Computed values

crystal  space group  theory  result
BaSeS2  No. 113  r2SCAN+rVV10  unit cell volume 203.2 Å³; number of formula units Z 2
YSc3In3N7  No. 160  PBEsol  unit cell volume (hexagonal axes) 513.1 Å³; number of atoms in the cell 42; volume per atom 12.22 Å³
Ba4Bi7Sb  No. 10  MACE-MPA-0 (machine-learned potential)  unit cell volume 441.2 Å³; number of atoms in the cell 12; volume per atom 36.77 Å³
InBAsSb  P3m1  PBE  unit cell volume 94.85 Å³; number of formula units Z 1; volume per atom 23.71 Å³
zirconium titanate (ZrTiO4)  No. 4  PET-OMat-S (machine-learned potential)  unit cell volume 131.9 Å³; number of atoms in the cell 12
A15 V3Pd  No. 223  BEEF-vdW  unit cell volume (8 atoms) 112.0 Å³
BaSrCoNiO5  Pmmm  SevenNet-0 (machine-learned potential)  unit cell volume 121.4 Å³; number of formula units Z 1
MgSc2O4  No. 227  r2SCAN  unit cell volume (Z = 8) 669.0 Å³
Cu2TiTe3  No. 11  rVV10  unit cell volume 298.6 Å³; number of formula units Z 2; volume per atom 24.88 Å³
Sn2Pb3Se2Te3  No. 160  r2SCAN  unit cell volume (hexagonal axes) 949.3 Å³; number of formula units Z 3
witherite (barium carbonate)  -  PBEsol  unit cell volume 298.6 Å³; number of atoms in the cell 20
Zr2TaGe2  No. 127  r2SCAN  unit cell volume 183.7 Å³; number of atoms in the cell 10